DFT results

| Formula | Space group | Theory | Mean distance from the P site to its 7 nearest neighbours [Å] |
|---|---|---|---|
| Ba4Tl3InP4 | No. 8 | r2SCAN | 3.117 |